First-principles data

compound, symmetry, system, theory, remark, result
Ca3Pd2Ga7, R-3m, -, r2SCAN, -, C_abs/V of a small sphere in water (400–700 nm) 22 μm²/μm³; C_abs/V of a small sphere in water (700–1350 nm) 3.7 μm²/μm³
Al0.1875Ga0.8125Sb/AlSb on Al0.9375Ga0.0625Sb(001), -, -, HSE06 + spin-orbit coupling, -, barrier height for electrons going from the first layer to the second layer 0.427 eV; barrier height for holes going from the first layer to the second layer 0.412 eV; computed bandgap of the first layer 0.698 eV; computed bandgap of the second layer 1.537 eV
AgMgCo2F8, Amm2, -, r2SCAN+U, -, Ag-projected ⟨ωph⟩ 143 cm-1; Mg-projected ⟨ωph⟩ 336 cm-1; Co-projected ⟨ωph⟩ 214 cm-1; F-projected ⟨ωph⟩ 274 cm-1
MgBeGe2P4, I-4, +1% biaxial strain in the (110) plane, SCAN0, -, computed minimum direct energy gap 2.747 eV
tetragonal NaBH4, "P42/nmc, no. 137", Li in an interstitial position (Li_i), r2SCAN with HSE06 band edges, further charges may be stable, emission linewidth at 300 K for hole capture by the 0 charge state 0.73 eV
tetragonal SrCuBiSb, "P4/nmm, no. 129", -, r2SCAN+rVV10, -, width of the hyperbolic frequency range 0.71 eV; average interband ε₂ between 800 and 2500 nm 14
rhombohedral ZnGe5As2, "R3m, no. 160", temperature: 300, "Boltzmann equation in PET-MAD, on a structure that the potential relaxed and DFT didn't", -, "relative coherence contribution to the lattice thermal conductivity at 300 K (BTE, machine-learned potential) 0.63 %; four-phonon scattering fraction for heat-carrying phonons at 300 K (BTE, MLIP) 10.0 %; mean free path above which phonons carry half of the heat at 300 K (Boltzmann transport, machine-learned potential) 124.6 nm; 300 K lattice thermal conductivity (LTC) along a from the Peierls–Boltzmann equation using a machine-learned potential 20.96 W/(m·K); bb component of the lattice thermal conductivity tensor at 300 K (BTE with MLIP force constants) 20.96 W/(m·K); κL,c(300 K) from MLIP + phonon BTE 10.66 W/(m·K)"
orthorhombic Ba3Au2Sn3, "Cmcm, no. 63", -, r2SCAN, -, "Drude plasma frequency 2.05 eV; rms electron group velocity at EF 2.69 ×10⁵ m/s; ρ0λ product 36.3 ×10⁻¹⁶ Ω m²; ħω_p,min 1.37 eV; highest plasma frequency ωp in any direction 2.79 eV; ρλ product along the best axis 22.5 ×10⁻¹⁶ Ω m²"
monoclinic CrMn3P4, "Pm, no. 6", -, HISS, -, density of states within about 0.2 eV of the Fermi energy 0.305 states/eV per atom; spin polarisation in the vicinity of the Fermi level -31.70 %; highest spin moment of any atom 2.866 Bohr magnetons
triclinic Tl4Nb2S11, "P-1, no. 2", -, r2SCAN+rVV10, -, elastic stiffness C45 0.1 GPa; elastic stiffness C46 0.2 GPa; elastic stiffness C56 0.5 GPa
cubic ordered GaAs0.875P0.125, "F-43m, no. 216", "As-on-Ga antisite defect (As_Ga), site multiplicity 16, Wyckoff letter e, coordinates 0.13 0.13 0.13", r2SCAN with HSE06 band edges, further charges may be stable, charge-state transition level (2+/1+) referenced to the VBM 0.38 eV; charge-state transition level (2+/1+) under the CBM 1.12 eV; charge-state transition level (1+/0) referenced to the VBM 0.74 eV; donor ionization energy (1+/0) 0.75 eV
O1-CoO2, -, -, r2SCAN+U+rVV10, -, spacing between the uppermost valence band and the next one of like spin 0.39 eV